First-principles data

According to r2SCAN+U+rVV10, KAg₂MoBr₈ (space group P-1) has a unit-cell volume of 339.5 Å³ and a number of formula units Z of 1.
At the DFT (r2SCAN) level, KBa₃Sn₃Cl₁₃ (space group R3) shows a cell volume (hexagonal axes) of 1988 Å³ and a number of formula units Z of 3.
According to PET-OMat-S (machine-learned potential), CoTe5 (space group Cmmm) has a unit cell volume (12 atoms) of 363.3 Å³.
According to DFT (PBEsol), Li₂HfTa (space group Pmm2) has a unit-cell volume (Z = 1) of 73.65 Å³.